{"compound": "BaTm2Se4", "space_group": "Pnma", "system": "at 300 K", "method": "r2SCAN+rVV10", "lattice thermal conductivity [W/(m K)]": 2.6, "isotopically pure lattice thermal conductivity [W/(m K)]": 2.6, "lattice thermal conductivity in 100 nm grains [W/(m K)]": 1.8, "lattice thermal diffusivity [mm²/s]": 1.8, "isochoric heat capacity [MJ/(m³ K)]": 1.45, "heat capacity weighted anharmonic linewidth percent of frequency": 1.1}
{"compound": "Ruddlesden-Popper Sr3Fe2O6", "space_group": "I4/mmm", "system": "at 300 K", "method": "r2SCAN+U", "lattice thermal conductivity (a) [W/(m K)]": 5.6, "lattice thermal conductivity (b) [W/(m K)]": 5.6, "lattice thermal conductivity (c) [W/(m K)]": 4.2}
{"compound": "Zr9Mo4O3", "space_group": "P63/mmc", "system": "at 300 K", "method": "r²SCAN", "remark": "metallic, and in good metals electrons carry most of the heat; the lattice part leaves out scattering by electrons, so may be too high", "lattice thermal conductivity [W/(m K)]": 9.8, "isotopically pure lattice thermal conductivity [W/(m K)]": 10, "lattice thermal conductivity in 100 nm grains [W/(m K)]": 5.5, "lattice thermal diffusivity [mm²/s]": 4.5, "isochoric heat capacity [MJ/(m³ K)]": 2.18, "heat capacity weighted anharmonic linewidth percent of frequency": 0.62}
{"compound": "Si2BAs", "space_group": "I-42d", "system": "at 300 K", "method": "r²SCAN", "lattice thermal conductivity (a) [W/(m K)]": 90, "lattice thermal conductivity (b) [W/(m K)]": 90, "lattice thermal conductivity (c) [W/(m K)]": 87}